Computed values

ZnTe(110) grown on cubic CdSe(110), lattice match 2 by r2SCAN+rVV10 (remark: this method missed its lab check) -> VBM of ZnTe relative to CdSe 0.77 eV, CBM of ZnTe relative to CdSe 1.43 eV [experimental value: the interface of ZnTe with CdSe: valence band offset = 0.64 eV (ZnTe's edge is the higher, film), conduction band offset = 1.35 eV (ZnTe's edge is the higher, film)]
ZnGeP₂(110) grown on cubic ZnS(110) by r2SCAN+rVV10 with HSE06 band edges -> VBM of ZnGeP₂ relative to ZnS 1.26 eV, CBM of ZnGeP₂ relative to ZnS -0.274 eV
P-3m1 MgO2H2(0001) on P3221 SiO2(10-10) by r2SCAN+rVV10 with HSE06 band edges -> VBM of MgO₂H₂ relative to SiO₂ -0.105 eV, CBM of MgO₂H₂ relative to SiO₂ -1.43 eV
trigonal Si₃N₄(10-10) grown on Zn₂PN₃(100) by r2SCAN+rVV10 with HSE06 band edges -> VBM of Si₃N₄ relative to Zn₂PN₃ 0.362 eV, CBM of Si₃N₄ relative to Zn₂PN₃ 2.29 eV
RbYS₂(10-14) grown on CsS(010), lattice match 3 by r2SCAN+rVV10 with HSE06 band edges -> VBM of RbYS₂ relative to CsS -0.572 eV, CBM of RbYS₂ relative to CsS -0.0548 eV
Ca₃SiO(100) grown on PbCl₂(100) by r2SCAN+rVV10 with HSE06 band edges -> VBM of Ca₃SiO relative to PbCl₂ 4.00 eV
NaYS₂(10-14) grown on WSe₂(0001) by r2SCAN+rVV10 with HSE06 band edges -> VBM of NaYS₂ relative to WSe₂ -0.657 eV, CBM of NaYS₂ relative to WSe₂ 1.11 eV
CuInS₂(110) grown on Ge(110) by HSE06 (remark: not checked against measurements) -> VBM of CuInS₂ relative to Ge -1.00 eV, CBM of CuInS₂ relative to Ge -0.52 eV